Simulation summary

| Compound | Symmetry | Theory | Result |
|---|---|---|---|
| LaHf2Ir2 | I4/mmm, tetragonal | PBEsol+SOC | electron phonon coupling lambda 0.50; three lowest branches share of lambda 46 %; superconducting temperature 0.70 K; superconducting temperature anisotropic 0.81 K; superconducting temperature by McMillan's formula 0.83 K; superconducting temperature by Allen and Dynes formula 0.84 K |
| Pr2MoC2 | P42/mnm, tetragonal | r²SCAN | electron phonon coupling lambda 0.50; three lowest branches share of lambda 9 %; superconducting temperature without 4f moments 1.7 K; superconducting temperature anisotropic without 4f moments 2.1 K; superconducting temperature by McMillan's formula without 4f moments 2.2 K; superconducting temperature by Allen and Dynes formula without 4f moments 2.2 K |
| Ta5Al3C | P63/mcm, hexagonal | PBEsol+SOC | electron phonon coupling lambda 0.35; three lowest branches share of lambda 12 %; superconducting temperature 0.00 K; superconducting temperature anisotropic 0.13 K; Sommerfeld coefficient with phonon enhancement 11 mJ/(K² mol of formula units); states of both spins at Fermi level 0.38 per eV per atom |
| LaYPd4Sn2 | P-6m2, hexagonal | PBEsol+SOC | electron phonon coupling lambda 0.41; three lowest branches share of lambda 36 %; superconducting temperature 0.22 K; superconducting temperature anisotropic 0.21 K; superconducting temperature by McMillan's formula 0.26 K; superconducting temperature by Allen and Dynes formula 0.26 K |
| Pt2Al3 | P-3m1, trigonal | PBEsol+SOC | electron phonon coupling lambda 0.17; three lowest branches share of lambda 27 %; superconducting temperature 0.00 K; superconducting temperature anisotropic 0.00 K; Sommerfeld coefficient with phonon enhancement 2.5 mJ/(K² mol of formula units); states of both spins at Fermi level 0.18 per eV per atom |
| SmRhGe | Pnma, orthorhombic | r²SCAN | electron phonon coupling lambda 0.55; three lowest branches share of lambda 27 %; superconducting temperature without 4f moments 1.3 K; superconducting temperature anisotropic without 4f moments 1.4 K; superconducting temperature by McMillan's formula without 4f moments 1.5 K; superconducting temperature by Allen and Dynes formula without 4f moments 1.5 K |